With DFT (r2SCAN), we obtain for tetragonal Ir4InB4 (P4_2/n) a d_NN(B–B) of 1.82 Å, an Ir–B nearest-neighbor distance of 2.11 Å and an In–B nearest-neighbor distance of 2.62 Å.

With r2SCAN+rVV10, we obtain for orthorhombic Rb2KCdCl5 (Immm) a conduction-band effective mass of 0.50 mₑ.

With DFT (r2SCAN), we obtain for monoclinic AgAl(SeO4)2 (C2/m) a percent change in lattice parameter a per 1% change in volume of 0.32, a Δb/b (%) per 1% ΔV/V of 0.03 and a percentage change in lattice constant c for a volume change of 1% of 0.62.

Calculations on O-site F in monoclinic Ag6W3O8(TeO3)4 (C2/c) (Wyckoff position 8f (0.08, 0.12, 0.95), chemical potentials set by the host's decomposition products) with r2SCAN with HSE06 band edges yield a defect formation energy of the +1 charge state for E_F at the valence band edge of -0.99 eV, a defect formation energy of the 0 charge state for E_F at the valence band edge of 1.84 eV and a defect formation energy of the -1 charge state for E_F at the valence band edge of 4.14 eV.

Calculations on Sc6Ni2Si (Immm) with DFT (r2SCAN) yield an interband contribution to ε_2 at 0.5 eV of 74, an interband contribution to ε_2 at 0.75 eV of 48, an interband contribution to ε_2 at 1 eV of 36, an interband contribution to ε_2 at 1.25 eV of 30, an interband contribution to ε_2 at 1.5 eV of 24 and an interband contribution to ε_2 at 2 eV of 17.

Calculations on orthorhombic Mg3CdO4 (Imm2) with DFT-PBEsol yield a calculated band-gap energy of 1.7 eV.

Calculations on La2AuP2O (C2/m) with DFT (r2SCAN) yield a d_NN(P–P) of 2.22 Å, an Au–P nearest-neighbor distance of 2.42 Å and a La–O nearest-neighbor distance of 2.42 Å.

With r2SCAN+rVV10, we obtain for orthorhombic BaGdAgPo3 (Cmcm) a n(Ba 5p) per atom summed over filled states of 6.0, a centre of gravity of the occupied Ba 5p states with respect to the top of the valence band of -13.89 eV, a n(Gd 5d) per atom summed over filled states of 1.9, a centre of gravity of the occupied Gd 5d states with respect to the top of the valence band of -2.64 eV, a n(Gd 4f) per atom summed over filled states of 7.1 and a centre of gravity of the occupied Gd 4f states with respect to the top of the valence band of -5.80 eV.

With r2SCAN+rVV10 with HSE06 band edges, we obtain for a Sb self-interstitial in rhombohedral BiSbTe3 (R3m) (growth conditions giving the lowest defect formation energy) (remark: further charges may be stable) a ΔH_f (E_F = E_VBM + E_g/2) of 1.30 eV.

With r2SCAN+U+rVV10, we obtain for monoclinic nickel trifluoride (C2/m) a conduction-band effective mass of 4.80 mₑ.

With DFT (r2SCAN), we obtain for a tetragonal MnAu4(110) slab (I4/m) (Au termination above Au and Mn) a half the trace of the surface stress tensor (tensile positive) of 1.4 N/m.

With DFT (r2SCAN), we obtain for Ba2SrPt9 (R-3m) a density of states at the Fermi energy including spin-orbit interaction of 0.58 per eV per atom.

With DFT (LDA), we obtain for orthorhombic Mg3ZnSe4 (Cmmm) (remark: doubtful: it includes the strain energy of another functional's geometry) a formation energy from the elements of -1.0 eV per atom.

With PET-OMat-S (machine-learned potential), we obtain for TiAgZnAl (Pmmm) a formation energy from the elements of -0.2 eV per atom.

Calculations on As on Si's site next to a vacancy of Ge in zinc-blende SiGe (F-43m) (an ordered alloy) with hybrid DFT (HSE06) (remark: As_Si–v_Ge(-1) can rearrange into a lower defect) yield a total magnetic moment in charge state -1 of 0 μB.

Calculations on monoclinic LiLuP4O12 (C2/c) with DFT (r2SCAN) yield a calculated smallest direct band-gap energy E_g,dir of 6.84 eV.

With DFT (r2SCAN), we obtain for monoclinic Ca3LaRh (C2/m) an energy above the ground-state hull of 21 meV atom⁻¹, an atomization energy per atom of 3.43 eV per atom and a volumetric mass density of 3.41 g/cm^3.

With DFT (r2SCAN), we obtain for monoclinic V4W4Mo5 (C2/m) a density of states at the Fermi energy including spin-orbit interaction of 0.48 per eV per atom.

With r2SCAN+rVV10, we obtain for trigonal scandium(III) telluride (P-31c) a highest lattice vibrational frequency of 281 cm⁻¹, a phonon band center of 136 cm⁻¹, a first-moment Debye temperature of 260 K, a maximum phonon gap width Δω_max of 20 cm⁻¹, a zero-point vibrational energy of 25.2 meV atom⁻¹ and a gravimetric heat capacity at constant volume (298 K) of 0.253 J g⁻¹ K⁻¹.

With DFT (r2SCAN), we obtain for hexagonal lanthanum scandate (P6_3/mmc) an energy above the ground-state hull of 105 meV atom⁻¹, an atomization energy per atom of 7.02 eV per atom and a volumetric mass density of 5.11 g/cm^3. In experiments on LaScO3 (perovskite, Pnma), the density is 5.786 g/cm³ (from unit-cell volume).

Calculations on Ti5AgZn6 (Immm) with DFT (r2SCAN) yield a bulk elastic modulus of 112 GPa.

Calculations on orthorhombic La4SnGeN (Cmcm) with DFT (r2SCAN) yield a La 5d partial density of states at the Fermi level per eV per La atom of 0.68, a La 4f partial density of states at the Fermi level per eV per La atom of 0.074, a Sn 5s partial density of states at the Fermi level per eV per Sn atom of 0.006, a Sn 5p partial density of states at the Fermi level per eV per Sn atom of 0.13, a Ge 4s partial density of states at the Fermi level per eV per Ge atom of 0.007 and a Ge 4p partial density of states at the Fermi level per eV per Ge atom of 0.14.

With DFT (r2SCAN), we obtain for Y5Ga3 (C2/m) a magnetic moment per atom of 0.1 μ_B/atom.

With rVV10, we obtain for SiGe3S6Se2 (P1) (remark: doubtful: it relaxed to a cell whose proportions differ from the given one's by over 8%) a conduction-band effective mass of 0.76 mₑ.

With r2SCAN+rVV10, we obtain for tetragonal SrPa2Se5 (I4/mcm) a mean Bader effective charge Q_B of Sr of 1.56 e, a mean Bader effective charge Q_B of Pa of 1.97 e and a mean Bader effective charge Q_B of Se of -1.10 e.

Calculations on an orthorhombic BaCuTe2O7(010) slab (Ama2) (half a plane of O termination above O) with DFT (r2SCAN) yield a local magnetic moment of the topmost Cu atoms of 0.65 μB.

With DFT-PBEsol, we obtain for trigonal cadmium orthosilicate (P-3m1) a calculated band-gap energy of 1.3 eV.

With r2SCAN+rVV10, we obtain for GeSe(100) [Pnma] covered by ScSe(100) [Fm-3m] (remark: this method failed a lab check: work of separation) an ideal work of separation of 0.50 J/m².

With DFT (r2SCAN), we obtain for orthorhombic Ba2Ru4Ge3As (Amm2) a Ru-site V_zz of 5.56 ×10²¹ V/m², a η_Q(Ru) of 0.02, a magnitude of e²qQ/h at the Ru site of 61.8 MHz, a frequency of the uppermost Ru NQR line of 18.5 MHz, an As-site V_zz of 4.44 ×10²¹ V/m² and a η_Q(As) of 0.30.

With r2SCAN+rVV10, we obtain for monoclinic cesium plutonyl chloride (C2/m) a conduction-band effective mass of 16.00 mₑ.

With DFT (r2SCAN), we obtain for tetragonal BaAg2Al2 (P4/nmm) a Ba-site V_zz of 0.62 ×10²¹ V/m², a η_Q(Ba) of 0.00, a magnitude of e²qQ/h at the Ba site of 3.55 MHz and a frequency of the uppermost Ba NQR line of 1.78 MHz.

With r2SCAN+rVV10, we obtain for C7H10CuO10 (P-1) an electron DOS effective mass of 16 mₑ, a CB effective density of states at room temperature of 1.5e+21 per cm³, an energy offset of the next same-spin conduction band of 0.07 eV, an exchange splitting between the conduction band minima of the two spin channels of 0.63 eV, a valence band DOS mass of 9.5 mₑ and a N_v at room temperature of 7.4e+20 per cm³.